| Formula | Space group | Method | Remark | Result |
|---|---|---|---|---|
| thallium indium disulfide (TlInS2) | No. 227 | r2SCAN+rVV10 | - | volume of the conventional unit cell (64 atoms) 1506 Å³ |
| antiperovskite Mn3PdN | No. 221 | DFT-PBEsol | not the ground state | unit-cell volume 57.30 Å³; number of atoms in the cell 5 |
| ScTaAg8 | No. 83 | OFR2 | - | unit cell volume (10 atoms) 169.6 Å³; volume per atom 16.96 Å³ |
| InSc2N3 | P-3m1 | SevenNet-0 (machine-learned potential) | - | conventional cell volume 71.25 Å³; number of atoms in the cell 6 |
| ScZr4B4C3 | No. 156 | DFT-r2SCAN | - | conventional cell volume (12 atoms) 140.2 Å³; volume per atom 11.68 Å³ |
| CsSn6Te8 | P-3 | r2SCAN+rVV10 | - | cell volume V (Z = 1) 526.2 Å³ |
| Y2RuPtGa2 | Pmn21 | DFT-PBE | - | volume of the conventional unit cell 233.8 Å³; number of formula units Z 2 |
| Sr3Ni4Sn4 | No. 71 | DFT-r2SCAN | - | unit cell volume 520.5 Å³; number of formula units Z 2 |
| Mg2RhAgSb2 | No. 11 | r2SCAN+rVV10 | - | cell volume 245.6 Å³; number of atoms in the cell 12 |
| MnFeAlGaF10 | Cm | r2SCAN+rVV10 | - | volume of the unit cell (28 atoms) 334.5 Å³ |
| SrAgAu | No. 12 | DFT-r2SCAN | - | volume of the unit cell (Z = 4) 299.5 Å³ |
| Sc4Ir7Ge6 | No. 229 | DFT-r2SCAN | - | cell volume 540.6 Å³; number of formula units Z 2 |